Simulation summary

BeCu2SiS4 in Aem2 was studied in r²SCAN, where its unit cell volume (Z = 4) equals 532.0 Å³.

Ca2Pt3GaGe4 (calcium platinum gallium germanide) in P-4m2 was studied in r²SCAN, where its unit cell volume (10 atoms) equals 189.2 Å³ and its volume per atom equals 18.92 Å³.

Within PBE, bixbyite In2O3 in Ia-3 is found to have a unit cell volume of 1092 Å³ and a number of atoms in the cell of 80.

CoPdNi4 in Cmmm was studied in r²SCAN (remark: doubtful: the cell isn't fully relaxed), where its unit cell volume equals 137.2 Å³, its number of formula units Z equals 2 and its volume per atom equals 11.43 Å³.

Within PBEsol, Ge3Si in P3m1 is found to have a unit cell volume (4 atoms) of 87.86 Å³.

MgZnP2C2 in Pmm2 was studied in LDA, where its unit cell volume equals 96.36 Å³, its number of formula units Z equals 1 and its volume per atom equals 16.06 Å³.

Within MACE-MPA-0 (machine-learned potential), LuTi3N4 (lutetium titanium nitride) in P63/mmc is found to have a unit cell volume of 165.7 Å³ and a number of atoms in the cell of 16.

Within r²SCAN+rVV10, MgZnGe2As4 in I-4 is found to have a unit cell volume of 373.6 Å³ and a number of formula units Z of 2.

intermetallic TiWPtCu in P4mm was studied in PBEsol, where its unit cell volume equals 58.19 Å³, its number of atoms in the cell equals 4 and its volume per atom equals 14.55 Å³.

Ga2Al4O9 in P-3c1 was studied in HSE06, where its unit cell volume (Z = 2) equals 265.5 Å³.

Within r²SCAN, bismuth(III) chloride (BiCl3) in R-3c is found to have a unit cell volume (hexagonal axes) of 715.7 Å³ and a number of atoms in the cell of 24.

Within MACE-MPA-0 (machine-learned potential), intermetallic La2TbAg in I4/mmm is found to have a unit cell volume of 493.6 Å³ and a number of formula units Z of 4.